{"compound": "V5W4S", "space_group": "Cmcm, #63", "method": "PBEsol", "volume of the unit cell (Z = 4) [Å³]": 558.8}
{"compound": "Y2Ga3Al2N7", "space_group": "R3m, #160", "method": "PBEsol", "unit-cell volume (hexagonal axes) [Å³]": 440.4, "number of formula units Z": 3, "volume per atom [Å³]": 10.48}